Calculated properties

Ba3CN3 (P63/m) | r2SCAN+rVV10 | largest intraband plasma frequency 2.00 eV | ωp,max/ωp,mid 5.4
Zr3O (P6322) | r2SCAN+rVV10 | largest intraband plasma frequency 3.25 eV | ωp,max/ωp,mid 1.7
Ca2La3Ge3 (P63/mcm) | r2SCAN+rVV10 | largest intraband plasma frequency 1.38 eV | ωp,max/ωp,mid 1.2